## orthorhombic Ca2AgBiS4 (Fmm2, #42), S vacancy, crystallographic site 8d, x/a = 0.24, y/b = 0, z/c = 0.71
hybrid DFT (HSE06) results
remark: further charges may be stable
(0/2+) charge transition level above the VBM: 0.67 eV
(0/2+) charge transition level below the CBM: 0.64 eV

## α-Al2O3 (R-3c), Li on Al's site
hybrid DFT (HSE06) results
remark: the host may rearrange around Li_Al(+2); the host may rearrange around Li_Al(+1)
(+/2+) charge transition level above the VBM: 0.25 eV
(+/2+) charge transition level below the CBM: 7.86 eV

## ordered Hf0.5Zr0.5O2 (Pc, #7), W at the Hf position paired with F at the O position, ordered alloy
hybrid DFT (HSE06) results
remark: some electrons of F_O–W_Hf(-2) may be the host's own
(2-/-) charge transition level above the VBM: 4.90 eV
(2-/-) charge transition level below the CBM: 0.68 eV

## tetragonal ZrSiO4 (I41/amd, #141), N at the O position
r2SCAN with HSE06 band edges results
(-/0) charge transition level above the VBM: 2.52 eV
(-/0) charge transition level below the CBM: 3.93 eV

## monoclinic Cu2CdSiSeS3 (Cm, #8), Si vacancy
hybrid DFT (HSE06) results
(+/2+) charge transition level above the VBM: 0.57 eV
(+/2+) charge transition level below the CBM: 1.52 eV
(2-/-) charge transition level above the VBM: 1.21 eV
(2-/-) charge transition level below the CBM: 0.87 eV

## rhombohedral TeO3 (R-3c, #167), Te vacancy
hybrid DFT (HSE06) results
remark: further charges may be stable
(3+/4+) charge transition level above the VBM: 1.36 eV
(3+/4+) charge transition level below the CBM: 1.57 eV
(2+/3+) charge transition level above the VBM: 1.58 eV
(2+/3+) charge transition level below the CBM: 1.35 eV
(+/2+) charge transition level above the VBM: 2.06 eV
(+/2+) charge transition level below the CBM: 0.87 eV

## cubic C (Fd-3m, #227), C vacancy
DD-RSH-CAM results
(+/2+) charge transition level above the VBM: 0.55 eV
(+/2+) charge transition level below the CBM: 5.02 eV
(0/+) charge transition level above the VBM: 1.14 eV
(0/+) charge transition level below the CBM: 4.44 eV
(-/0) charge transition level above the VBM: 2.23 eV
(-/0) charge transition level below the CBM: 3.34 eV

## tetragonal AgMg2GaTe4 (I-42m, #121), antisite Ga on the Mg sublattice
DD-RSH-CAM results
remark: further charges may be stable
(-/+) charge transition level above the VBM: 2.07 eV
(-/+) charge transition level below the CBM: 0.59 eV

## orthorhombic InGa2N3 (Cmc21, #36), In vacancy
r2SCAN with HSE06 band edges results
remark: further charges may be stable
(0/3+) charge transition level above the VBM: 0.65 eV
(0/3+) charge transition level below the CBM: 1.52 eV
(-/0) charge transition level above the VBM: 1.25 eV
(-/0) charge transition level below the CBM: 0.91 eV
(2-/-) charge transition level above the VBM: 1.53 eV
(2-/-) charge transition level below the CBM: 0.63 eV

## orthorhombic Th2O(PO4)2 (Cmce, #64), F at the O position, Wyck. 4a, frac. coords. 0 0 0
DD-RSH-CAM results
(0/+) charge transition level above the VBM: 7.77 eV
(0/+) charge transition level below the CBM: 1.50 eV

## 4H-SiC (P63mc, #186), Cl at the C position paired with antisite C on the Si sublattice
hybrid DFT (HSE06) results
remark: C_Si–Cl_C(-1) can rearrange into a lower defect; C_Si–Cl_C can rearrange into a lower defect
(-/0) charge transition level above the VBM: 2.91 eV
(-/0) charge transition level below the CBM: 0.23 eV

## monoclinic AlWO4 (C2/m, #12), Cl at the O position, Wyckoff site 4i, x = 0.1, y = 0, z = 0.8
hybrid DFT (HSE06) results
remark: further charges may be stable
(0/+) charge transition level above the VBM: 1.77 eV
(0/+) charge transition level below the CBM: 0.57 eV

## Ba2In5P5 (Pnma), Se on P's site, site 4c at 0.38 0.25 0.51
hybrid DFT (HSE06) results
(0/+) charge transition level above the VBM: 0.84 eV
(0/+) charge transition level below the CBM: 0.02 eV

## triclinic La3Mo4O16F (P-1, #2), interstitial H
r2SCAN with HSE06 band edges results
(0/+) charge transition level above the VBM: 3.83 eV
(0/+) charge transition level below the CBM: 1.26 eV
(-/0) charge transition level above the VBM: 4.37 eV
(-/0) charge transition level below the CBM: 0.72 eV

## monoclinic LiAsSe2 (Cc, #9), antisite Li on the As sublattice
r2SCAN with HSE06 band edges results
remark: further charges may be stable
(0/2+) charge transition level above the VBM: 0.28 eV
(0/2+) charge transition level below the CBM: 1.01 eV
(2-/0) charge transition level above the VBM: 0.87 eV
(2-/0) charge transition level below the CBM: 0.41 eV

## diamond cubic Si (Fd-3m), In on Si's site next to S on Si's site
hybrid DFT (HSE06) results
(0/+) charge transition level above the VBM: 0.95 eV
(0/+) charge transition level below the CBM: 0.20 eV

## orthorhombic HfSnS3 (Pnma, #62), N at the S position, on the 4c site with fractional coordinates (0.01, 0.25, 0.89)
r2SCAN+rVV10 with HSE06 band edges results
(-/0) charge transition level above the VBM: 0.02 eV
(-/0) charge transition level below the CBM: 1.65 eV

## orthorhombic ZnAlON (Pmc21, #26), Mg at the Al position
r2SCAN with HSE06 band edges results
remark: further charges may be stable
(-/0) charge transition level above the VBM: 0.99 eV
(-/0) charge transition level below the CBM: 2.45 eV

## monoclinic Ca5MgTe6 (C2/m, #12), Li at the Ca position, Wyck. 2a, frac. coords. 0 0 0
hybrid DFT (HSE06) results
remark: further charges may be stable
(-/0) charge transition level above the VBM: 0.04 eV
(-/0) charge transition level below the CBM: 2.34 eV

## a-Si33.33O66.67, S at the O position, arithmetic mean over sites
DFT (r2SCAN) results
remark: the same calculation in HSE06 failed its lab check; a learned potential made the glass
(+/2+) charge transition level above the VBM: -0.19 eV
(0/+) charge transition level above the VBM: 0.58 eV
(-/0) charge transition level above the VBM: 6.47 eV
(0/2+) charge transition level above the VBM: 0.20 eV

## hexagonal AgCuAl2O4 (P-6m2, #187), O self-interstitial
hybrid DFT (HSE06) results
remark: further charges may be stable
(2-/0) charge transition level above the VBM: 1.56 eV
(2-/0) charge transition level below the CBM: 0.78 eV

## ferroelectric orthorhombic HfO2, Ta at the Hf position paired with Sc at the Hf position
hybrid DFT (HSE06) results
remark: some electrons of Sc_Hf–Ta_Hf(-4) may be the host's own; some electrons of Sc_Hf–Ta_Hf(-5) may be the host's own; Sc_Hf–Ta_Hf(-5) may not be converged
(5-/4-) charge transition level above the VBM: 5.71 eV
(5-/4-) charge transition level below the CBM: 0.37 eV

## chalcopyrite CdGeAs2, In at the Cd position
hybrid DFT (HSE06) results
(0/+) charge transition level above the VBM: 0.52 eV
(0/+) charge transition level below the CBM: 0.00 eV

## monoclinic LaTa3O9 (C2/m, #12), O vacancy, Wyckoff site 4i, x = 0.32, y = 0, z = 0.0
DD-RSH-CAM results
remark: further charges may be stable
(+/2+) charge transition level above the VBM: 4.93 eV
(+/2+) charge transition level below the CBM: 0.00 eV
(0/+) charge transition level above the VBM: 4.93 eV
(0/+) charge transition level below the CBM: 0.00 eV

## Ba2AsSe3Br (Pnma), O on Br's site
r2SCAN+rVV10 with HSE06 band edges results
remark: further charges may be stable
(-/0) charge transition level above the VBM: 0.47 eV
(-/0) charge transition level below the CBM: 2.12 eV

## luzonite Ga0.75Al0.25As, O at the As position
hybrid DFT (HSE06) results
remark: further charges may be stable
(-/+) charge transition level above the VBM: 1.20 eV
(-/+) charge transition level below the CBM: 0.46 eV

## orthorhombic ordered Cd0.5Zn0.5O (Pna21, #33), Li at the Cd position
hybrid DFT (HSE06) results
remark: further charges may be stable
(-/+) charge transition level above the VBM: 0.21 eV
(-/+) charge transition level below the CBM: 1.39 eV

## monoclinic BaTe2F10 (C2/c, #15), F self-interstitial
hybrid DFT (HSE06) results
(0/+) charge transition level above the VBM: 1.97 eV
(0/+) charge transition level below the CBM: 4.59 eV
(-/0) charge transition level above the VBM: 2.38 eV
(-/0) charge transition level below the CBM: 4.18 eV

## tetragonal Er2Ge2O7, N at the O position, Wyckoff site 8b, x = 0.06, y = 0.66, z = 0.18
hybrid DFT (HSE06) results
remark: 4f levels left out
(2+/3+) charge transition level above the VBM: 0.75 eV
(2+/3+) charge transition level below the CBM: 5.02 eV
(-/0) charge transition level above the VBM: 2.49 eV
(-/0) charge transition level below the CBM: 3.28 eV

## orthorhombic HgBeSe2 (Pna21, #33), Hg vacancy
r2SCAN with HSE06 band edges results
remark: further charges may be stable
(0/2+) charge transition level above the VBM: 0.32 eV
(0/2+) charge transition level below the CBM: 1.60 eV
(2-/-) charge transition level above the VBM: 0.68 eV
(2-/-) charge transition level below the CBM: 1.24 eV

## tetragonal CaGeO3 (I41/a, #88), Ge self-interstitial
DD-RSH-CAM results
remark: further charges may be stable
(2+/4+) charge transition level above the VBM: 3.82 eV
(2+/4+) charge transition level below the CBM: 2.58 eV
(0/2+) charge transition level above the VBM: 5.11 eV
(0/2+) charge transition level below the CBM: 1.29 eV

## tetragonal Li2CN2 (I4/mmm, #139), P at the N position
r2SCAN with HSE06 band edges results
(0/+) charge transition level above the VBM: 1.12 eV
(0/+) charge transition level below the CBM: 3.77 eV